LDA (VWN) run on TiVCo4Sn2 (P4/mmm), (1+1) SL finished: maximum local spin moment = 0.903 μ_B
DFT (r2SCAN) run on LiMnP (P4/nmm) finished: maximum local magnetic moment = 3.83 μ_B, magnetisation μ0M = 0.00 T, energetic preference for ferromagnetism over the lowest-lying alternative ordering = -525.9 meV per magnetic atom